With DFT-PBEsol, we obtain for rock-salt RbF (Fm-3m) a unit-cell volume of 175.6 Å³, a number of formula units Z of 4 and a volume per atom of 21.95 Å³.
Calculations on MgBeHg2S4 (I-42m) with DFT (LDA) yield a unit-cell volume of 330.7 Å³ and a number of formula units Z of 2.
Calculations on CaRuIn (Pnma, No. 62) with DFT-r2SCAN yield a unit-cell volume of 262.9 Å³, a number of formula units Z of 4 and a volume per atom of 21.91 Å³.
With DFT-r2SCAN, we obtain for Ce3PI3 (I4_132, No. 214) a unit-cell volume of 1928 Å³, a number of atoms in the cell of 56 and a volume per atom of 34.42 Å³.